## Th4Si3Te2 (No. 164)
PBEsol results
volume of the conventional unit cell (Z = 1): 236.8 Å³

## PbCdSTe (No. 119)
HSE06 results
volume of the conventional unit cell: 443.9 Å³
number of atoms in the cell: 16